Simulation summary

With r²SCAN, we obtain for cubic Hf6Rh7Ga16 in Fm-3m a magnetic moment of 0.0 μB/atom.
With r2SCAN with the coupling to phonons, we obtain for monoclinic Ba2MgIn3 in Cm a Sommerfeld coefficient γ (r2SCAN, SOC-corrected where applicable) of 8.89 mJ/(mol K²).
Calculations on tetragonal ScIr2Ga2 in P4/mbm with r²SCAN yield a bulk modulus K of 191 GPa.
With r²SCAN, we obtain for tetragonal Mg4Ni in I4/m a Ni 3d partial density of states at the Fermi level per eV per Ni atom of 0.45.
With r2SCAN with HSE06 band edges, we obtain for Cl replacing O in orthorhombic TiSn3O8 in Immm (Wyckoff position 8m (0.24, 0, 0.19)) (remark: further charges may be stable) a ZPL energy for hole capture by the 0 charge state of 3.14 eV, a reorganization energy for hole capture by the q = 0 defect of 0.75 eV, an average phonon energy ⟨ħω⟩ for hole trapping at a defect of charge 0 of 74 meV, a lower bound on the Huang–Rhys factor S for hole capture in charge state 0 of 10.1, a classical hole capture barrier from the configuration coordinate diagram (initial charge 0) of 1.88 eV and a PL peak position for radiative hole capture by the 0 charge state of 2.38 eV.
Calculations on CsMoO2(NO3)3 in C2 with r²SCAN yield a Kurtz–Perry effective second-harmonic generation coefficient dKP of 1.08 pm/V, a d_max for E(2ω) ∥ E(ω) of 1.65 pm/V and a Miller δ of 0.323 pm/V.
Calculations on hexagonal NaNbO2 in P63/mmc (gap: G0W0, wavelength: 365, period: 100, width: 30, height: 150) with Meep, on r2SCAN with the gap of G0W0 from r2SCAN yield a polarization extinction ratio (PER) of the wire grid at 365 nm of 16.5 dB and an optical transmission through the wire-grid polarizer (WGP) at 365 nm of 73 %.
Calculations on tetragonal Sc3Zn5 in I4/mmm with r²SCAN yield a L* value of 75, a redness (a*) of 2, a b* (CIELAB color) of -1 and a C*ab of 2.
With r²SCAN, we obtain for hexagonal Ba2(NO3)(OH)3 in P-62m a hull distance of 0.0 meV/atom, an atomization energy per atom of 4.41 eV/atom and a calculated density of 4.05 g cm⁻³.
With r2SCAN+rVV10, we obtain for I-4 ZnGa2Se4(001) on P4/nmm LaSF(001) an interfacial work of separation of 1.02 J m⁻², a shortest interatomic distance across the interface of 2.37 Å and an interface dipole Δ of 1.11 eV.
With r2SCAN+rVV10, we obtain for the orthorhombic Cs2Te3 (101) surface in Cmc21 a surface energy γ of 0.3 J m⁻².
With r2SCAN+rVV10, we obtain for tetragonal EuSnP in P4/nmm a Fermi-level density of states g(EF) in the presence of SOC of 0.77 per eV per atom.
Calculations on trigonal Rh2Mg3 in P-3m1 (using the Rh2In3 cell parameters) with HSE yield a density of electronic states g(E) within roughly 0.2 eV on either side of the Fermi level of 0.266 states/eV per atom.
Calculations on tetragonal PtTi4Al5 in P4/m (+2.4% strain applied along the [001] axis) with SevenNet-l3i5 (machine-learned potential) (remark: doubtful: it relaxed to a cell whose proportions differ from the given one's by over 8%) yield a volume of 16 Å3/atom.
Calculations on orthorhombic TiTa4W3 in Pmmm with r²SCAN yield a 3d orbital population per Ti atom (occupied states) of 2.8, a barycentre of the filled part of the Ti 3d band referenced to the Fermi energy of -1.35 eV, a 5d orbital population per Ta atom (occupied states) of 4.0, a barycentre of the filled part of the Ta 5d band referenced to the Fermi energy of -2.03 eV, a 5d orbital population per W atom (occupied states) of 5.0 and a barycentre of the filled part of the W 5d band referenced to the Fermi energy of -2.03 eV.
Calculations on monoclinic SrAg2GeSe2S2 in C2 with r²SCAN yield a calculated Eg (direct) of 0.67 eV.
Calculations on monoclinic CaLa2HfP4 in P2/m with r²SCAN yield a L* value of 66, a redness (a*) of 0.00, a b* (CIELAB color) of 3 and a C*ab of 3.
Calculations on triclinic CaCo5O10 in P1 with r2SCAN+U yield a shear modulus G of 57 GPa and a Young modulus of 148 GPa.
Calculations on tetragonal BaLa2MgCo in P4/mmm with r²SCAN yield a DOS at the Fermi level of 0.78 per eV per atom.
With r2SCAN+rVV10 shifted to the HSE06 gap, we obtain for rhombohedral RbNaTlBi in R3m a calculated onset energy in excess of the band gap Eg of 0.40 eV, a photon energy hν at the 10 per micron onset of direct absorption of 1.20 eV, an α_dir(589 nm) of 37 per μm and a theoretical maximum power conversion efficiency of a 0.5 μm thick solar cell from direct absorption of 17.2 %.
Calculations on triclinic CsPdHBr6 in P-1 with r2SCAN+rVV10 yield a hull distance of 54 meV/atom, an atomization energy per atom of 2.51 eV/atom and a calculated density of 4.33 g cm⁻³.
Calculations on B replacing Al in cubic MgTiIrAl in F-43m (at the allowed chemical potentials that minimize its formation energy) with r2SCAN with HSE06 band edges yield an E_form at the VBM (q = 0) of 3.14 eV, an E_form at the VBM (q = -1) of 4.25 eV and an E_form at the VBM (q = -2) of 5.53 eV.
With r2SCAN+rVV10, we obtain for the Fm-3m Pt(111)/Pm-3m HoHg(110) interface, lattice match 4 an interfacial work of separation of 4.19 J m⁻², a shortest interatomic distance across the interface of 2.55 Å and a Φ(Pt) − Φ(HoHg) of 2.08 eV.
With SevenNet-0 (machine-learned potential), we obtain for HfMoZn4 in F-43m an E_form of -0.2 eV/atom.
With r²SCAN, we obtain for trigonal CaVSbO6 in P-31c a hole effective mass mh* in the (001) plane of 5.8 mₑ and a hole effective mass along the c axis of 4.5 mₑ.
With r2SCAN with HSE06 band edges, we obtain for Ag vacancy in alpha-AgGaO2 in R-3m an acceptor ionization energy (1-/0) of 0.09 eV and a (1-/0) thermodynamic transition level below the conduction band edge of 1.93 eV.
With GGA-PBE, we obtain for tetragonal ScAg2 in I4/mmm a volume of 19 Å3/atom.
With r²SCAN, we obtain for Sr2ScW2N6 in I4/mmm a bulk modulus K of 165 GPa.
Calculations on orthorhombic FeNiAl12 in Amm2 with r²SCAN yield an iron electric field gradient (Vzz) of 2.07 ×10²¹ V/m², a η of the EFG at Fe of 0.87, a nickel electric field gradient (Vzz) of -0.94 ×10²¹ V/m², a η of the EFG at Ni of 0.73, a magnitude of the Ni quadrupole coupling constant of 3.67 MHz and a highest Ni NQR frequency of 1.99 MHz.
With r²SCAN, we obtain for Mo2Tc in P-3m1 a calculated density of 10.55 g cm⁻³, an E_compound − E_competing phases of 61 meV/atom, an atomization energy per atom of 5.77 eV/atom and a total density of states (TDOS) at EF of 0.94 per eV per atom.
With r2SCAN shifted to the HSE06 gap, we obtain for monoclinic Ba2CdPuO6 in P21/c a calculated onset energy in excess of the band gap Eg of 0.08 eV, a photon energy hν at the 10 per micron onset of direct absorption of 4.21 eV, an α_dir(589 nm) of 0.00 per μm and a theoretical maximum power conversion efficiency of a 0.5 μm thick solar cell from direct absorption of 2.5 %.
With r²SCAN, we obtain for Ba2GeO4 in P21/m an average net Bader charge per Ba atom of 1.60 e, an average net Bader charge per Ge atom of 2.32 e and an average net Bader charge per O atom of -1.38 e.